| Compound | Symmetry | Functional | Result |
|---|---|---|---|
| hexagonal BeCMg | P6₃/mmc | a learned potential, on a structure that the potential relaxed and DFT didn't | equilibrium volume V0 from ML force field relaxation only (no DFT relaxation) 9.42 Å^3/atom; MLIP formation energy (MLIP-relaxed structure, no DFT relaxation) -0.015 eV per atom; machine-learned force field energy above the hull of competing phases (MLFF-optimised geometry, not optimised by DFT) 160 meV/atom |
| La2V2N3 | C2/m | DFT-r2SCAN | Drude plasma frequency 2.29 eV; root-mean-square Fermi velocity 2.43 ×10⁵ m/s; resistivity–mean free path product (ρλ) 24.6 ×10⁻¹⁶ Ω m²; smallest principal plasma frequency 1.85 eV; largest principal value of ωp 2.55 eV; ρλ along the most favorable axis 21.1 ×10⁻¹⁶ Ω m² |